Calculated properties

crystal  space group  method  result
Ga2AlN2P  P3m1  DFT-PBEsol  unit cell volume (6 atoms) 82.38 Å³
CsCl-type PtAl  -  DFT-PBE  unit cell volume (2 atoms) 29.49 Å³
Ba3Pb3V4O16  R-3m  DFT-r2SCAN  unit cell volume (hexagonal axes) 1186 Å³; number of atoms in the cell 78
YbNi4P2  P42/mnm  MACE-MPA-0 (machine-learned potential)  unit cell volume (Z = 2) 178.8 Å³